DFT results

compound, space group, system, method, result, measured
Mo15S19, P6_3/m, -, "r2SCAN+DMFT at 600 K with a fixed double counting, paramagnetic", DMFT gap in the paramagnetic phase 0.0 eV; correlation-induced mass enhancement calculated with DMFT 1.10; electronic specific heat coefficient γ per formula unit from dynamical mean-field theory 42.2 mJ/(mol K²); largest instantaneous local magnetic moment along one axis from DMFT 1.73 μB; largest screened local moment along one axis from paramagnetic DMFT 0.13 μB, -
Co20Mn3B6, Fm-3m, -, "r2SCAN+DMFT at 600 K with a fixed double counting, paramagnetic", DMFT gap in the paramagnetic phase 0.0 eV; largest instantaneous local magnetic moment along one axis from DMFT 3.51 μB; largest screened local moment along one axis from paramagnetic DMFT 3.25 μB, -
AlFe6Ge, R-3m, "double counting: fixed, bands: pbesol, kelvin: 600", "PBEsol+DMFT at 600 K with a fixed double counting, paramagnetic", DMFT gap in the paramagnetic phase 0.0 eV; largest screened local moment along one axis from paramagnetic DMFT 2.35 μB; largest instantaneous local magnetic moment along one axis from DMFT 2.62 μB, -
L10 FePt, P4/mmm, "double counting: fixed, bands: r2scan, kelvin: 600", "r2SCAN+DMFT at 600 K with a fixed double counting, paramagnetic", DMFT gap in the paramagnetic phase 0.0 eV; largest screened local moment along one axis from paramagnetic DMFT 2.51 μB; largest instantaneous local magnetic moment along one axis from DMFT 2.77 μB, -
L12 trinickel aluminide, -, -, "r2SCAN+DMFT at 600 K with a fixed double counting, paramagnetic", DMFT gap in the paramagnetic phase 0.0 eV, "band gap = 0 eV (Cu3Au type, a metal, no gap)"
YTiGe, Pnma, "double counting: fixed, bands: pbesol, kelvin: 600", "PBEsol+DMFT at 600 K with a fixed double counting, paramagnetic", DMFT gap in the paramagnetic phase 0.0 eV; correlation-induced mass enhancement calculated with DMFT 1.36; electronic specific heat coefficient γ per formula unit from dynamical mean-field theory 16.7 mJ/(mol K²); largest screened local moment along one axis from paramagnetic DMFT 0.53 μB; largest instantaneous local magnetic moment along one axis from DMFT 1.69 μB, -
Cr6Ti6Ge5Sb, P-62m, "double counting: fixed, kelvin: 600", "PBEsol+DMFT at 600 K with a fixed double counting, paramagnetic", DMFT gap in the paramagnetic phase 0.0 eV; correlation-induced mass enhancement calculated with DMFT 2.90; electronic specific heat coefficient γ per formula unit from dynamical mean-field theory 257.0 mJ/(mol K²); local magnetic moment at long times in dynamical mean-field theory 1.80 μB; instantaneous local moment from dynamical mean-field theory 2.69 μB, -
Sr4Nb3O10, I4/mmm, "u: 3.1, j: 0.0, double counting: following, bands: pbesol, kelvin: 600", "PBEsol+DMFT at 600 K with U = 3.1 eV and J = 0 eV, paramagnetic", DMFT gap in the paramagnetic phase 0.0 eV; correlation-induced mass enhancement calculated with DMFT 1.23; electronic specific heat coefficient γ per formula unit from dynamical mean-field theory 14.6 mJ/(mol K²); largest screened local moment along one axis from paramagnetic DMFT 0.19 μB; largest instantaneous local magnetic moment along one axis from DMFT 1.42 μB, -
Os5Mn4Tc, P4/mmm, "double counting: fixed, kelvin: 600", "PBEsol+DMFT at 600 K with a fixed double counting, paramagnetic", DMFT gap in the paramagnetic phase 0.0 eV; correlation-induced mass enhancement calculated with DMFT 2.70; electronic specific heat coefficient γ per formula unit from dynamical mean-field theory 96.4 mJ/(mol K²); largest screened local moment along one axis from paramagnetic DMFT 1.60 μB; largest instantaneous local magnetic moment along one axis from DMFT 2.57 μB, -
Fe3Sn, Pmmn, "double counting: fixed, bands: r2scan, kelvin: 600", "r2SCAN+DMFT at 600 K with a fixed double counting, paramagnetic", DMFT gap in the paramagnetic phase 0.0 eV; largest screened local moment along one axis from paramagnetic DMFT 1.84 μB; largest instantaneous local magnetic moment along one axis from DMFT 2.36 μB, -
FeTiSb, F-43m, -, "PBEsol+DMFT at 600 K with a fixed double counting, paramagnetic", DMFT gap in the paramagnetic phase 0.0 eV; correlation-induced mass enhancement calculated with DMFT 1.98; electronic specific heat coefficient γ per formula unit from dynamical mean-field theory 38.6 mJ/(mol K²); largest instantaneous local magnetic moment along one axis from DMFT 1.88 μB; largest screened local moment along one axis from paramagnetic DMFT 0.97 μB, -
V6PS, Pm-3, "double counting: fixed, bands: pbesol, kelvin: 600", "PBEsol+DMFT at 600 K with a fixed double counting, paramagnetic", DMFT gap in the paramagnetic phase 0.0 eV; correlation-induced mass enhancement calculated with DMFT 1.20; electronic specific heat coefficient γ per formula unit from dynamical mean-field theory 11.4 mJ/(mol K²); largest screened local moment along one axis from paramagnetic DMFT 0.10 μB; largest instantaneous local magnetic moment along one axis from DMFT 1.83 μB, -
In2TaTi3C2, P3m1, -, "r2SCAN+DMFT at 600 K with a fixed double counting, paramagnetic", DMFT gap in the paramagnetic phase 0.0 eV; correlation-induced mass enhancement calculated with DMFT 1.10; largest instantaneous local magnetic moment along one axis from DMFT 1.54 μB; largest screened local moment along one axis from paramagnetic DMFT 0.03 μB, -
AgCu5Co4La2, Cmmm, -, "PBEsol+DMFT at 600 K with a fixed double counting, paramagnetic", DMFT gap in the paramagnetic phase 0.0 eV; correlation-induced mass enhancement calculated with DMFT 2.06; electronic specific heat coefficient γ per formula unit from dynamical mean-field theory 88.9 mJ/(mol K²); largest instantaneous local magnetic moment along one axis from DMFT 1.63 μB; largest screened local moment along one axis from paramagnetic DMFT 0.83 μB, -
Li2Sr2Nb3O10, I4/mmm, "u: 3.1, j: 0.0, double counting: following, bands: pbesol, kelvin: 600", "PBEsol+DMFT at 600 K with U = 3.1 eV and J = 0 eV, paramagnetic", DMFT gap in the paramagnetic phase 0.0 eV; correlation-induced mass enhancement calculated with DMFT 1.15; electronic specific heat coefficient γ per formula unit from dynamical mean-field theory 10.4 mJ/(mol K²); largest screened local moment along one axis from paramagnetic DMFT 0.16 μB; largest instantaneous local magnetic moment along one axis from DMFT 1.379 μB, -
V2PdN, P63/mmc, -, "r2SCAN+DMFT at 600 K with a fixed double counting, paramagnetic", DMFT gap in the paramagnetic phase 0.0 eV; correlation-induced mass enhancement calculated with DMFT 1.22; electronic specific heat coefficient γ per formula unit from dynamical mean-field theory 6.9 mJ/(mol K²); largest instantaneous local magnetic moment along one axis from DMFT 1.80 μB; largest screened local moment along one axis from paramagnetic DMFT 0.14 μB, -
ZnFeBaAs2, P4/nmm, "double counting: fixed, bands: r2scan, kelvin: 600", "r2SCAN+DMFT at 600 K with a fixed double counting, paramagnetic", DMFT gap in the paramagnetic phase 0.0 eV; largest screened local moment along one axis from paramagnetic DMFT 1.25 μB; largest instantaneous local magnetic moment along one axis from DMFT 2.21 μB, -
CoPdBe, I4mm, "double counting: fixed, bands: r2scan, kelvin: 600", "r2SCAN+DMFT at 600 K with a fixed double counting, paramagnetic", DMFT gap in the paramagnetic phase 0.0 eV; largest screened local moment along one axis from paramagnetic DMFT 0.80 μB, -
Nb7Mg9O24, R3, "double counting: fixed, bands: r2scan, kelvin: 600", "r2SCAN+DMFT at 600 K with a fixed double counting, paramagnetic", DMFT gap in the paramagnetic phase 0.0 eV; largest screened local moment along one axis from paramagnetic DMFT 0.55 μB; largest instantaneous local magnetic moment along one axis from DMFT 1.50 μB, -